First-principles data

[DFT (r2SCAN)] CaAg9Bi2 (space group R-3m): DOS at EF with SOC = 0.44 per eV per atom
[r²SCAN+rVV10] C30H30CoF6N6O2 (space group P-1): E_f = -0.28 eV atom⁻¹
[DFT (r2SCAN)] MoNi2Ir (space group I-4m2): EFG asymmetry parameter η at the Mo site = 0.00
[DFT (r2SCAN)] CaCoRhAs2 (space group I-4m2): magnetic moment per atom = 0.00 μB/atom